Simulation summary

With r²SCAN, we obtain for Ba2Fe2P2N in C2/m an energy above hull (E_hull) of 0.0 meV/atom, a cohesive energy of 4.47 eV/atom and a ρ_calc of 5.31 g/cc.
Calculations on SiO2 in I4/mcm with r²SCAN yield an energy above hull (E_hull) of 23 meV/atom, a cohesive energy of 6.45 eV/atom and a ρ_calc of 1.82 g/cc. In experiments on SiO2 (amorphous, fused quartz), the density is 2.2 g/cm³ (298 K). In experiments on SiO2 (amorphous, silica glass), the cohesive energy is 6.42 eV per atom (mean atomisation enthalpy).
With r2SCAN+rVV10, we obtain for Sr3GaBi in C2/m an energy above hull (E_hull) of 116 meV/atom, a cohesive energy of 2.96 eV/atom, a ρ_calc of 4.86 g/cc and a formation energy with SOC of -0.669 eV/atom.
With r2SCAN+U, we obtain for Mg3Fe2O7 in Cmc2_1 an energy above hull (E_hull) of 103 meV/atom and a ρ_calc of 4.21 g/cc.
Calculations on Ca2(Se2O5)(SeO3) in P-1 with r²SCAN yield an energy above hull (E_hull) of 0.0 meV/atom, a cohesive energy of 4.41 eV/atom and a ρ_calc of 3.78 g/cc.
With r2SCAN+rVV10, we obtain for C8H4ClF3N4 in P2_12_12_1 an energy above hull (E_hull) of 302 meV/atom, a cohesive energy of 5.01 eV/atom and a ρ_calc of 1.84 g/cc.
With r2SCAN+U, we obtain for TmNiO3 perovskite in P2_1/c (remark: 4f levels left out) an energy above hull (E_hull) of 0.0 meV/atom, a ρ_calc of 8.91 g/cc and a total moment (4f moments not included) of 1 μB per formula unit.
With r2SCAN+U+rVV10, we obtain for Cs2CuMnCl6 in P4/nmm an energy above hull (E_hull) of 7 meV/atom and a ρ_calc of 3.88 g/cc.
With r2SCAN+U, we obtain for MnNb3O8 in Cm an energy above hull (E_hull) of 60 meV/atom and a ρ_calc of 4.65 g/cc.
With r²SCAN, we obtain for Ba2TiO4 in P21/c an energy above hull (E_hull) of 0.0 meV/atom, a cohesive energy of 6.16 eV/atom and a ρ_calc of 5.16 g/cc. Measurements on it find a density of 5.3 g/cm³ (pycnometric).
With r2SCAN+rVV10, we obtain for RbLiGaI3 in P21/m an energy above hull (E_hull) of 92 meV/atom, a cohesive energy of 2.73 eV/atom, a ρ_calc of 3.84 g/cc and a formation energy with SOC of -1.080 eV/atom.
Calculations on Cs2CaPaS4 in P2/m with r2SCAN+rVV10 yield an energy above hull (E_hull) of 0.0 meV/atom, a cohesive energy of 4.82 eV/atom, a ρ_calc of 4.61 g/cc and a formation energy with SOC of -1.948 eV/atom.